glassy Ga5Ge20Se75 by r2SCAN+rVV10 (remark: a learned potential made the glass) → phonon heat capacity C_v(500 K) in the harmonic approximation 0.316 kJ/(kg K), phonon heat capacity C_v(600 K) in the harmonic approximation 0.318 kJ/(kg K)
amorphous Hf10Te90 oxide by r2SCAN+rVV10 (remark: a learned potential made the glass) → phonon heat capacity C_v(500 K) in the harmonic approximation 0.410 kJ/(kg K), phonon heat capacity C_v(600 K) in the harmonic approximation 0.422 kJ/(kg K)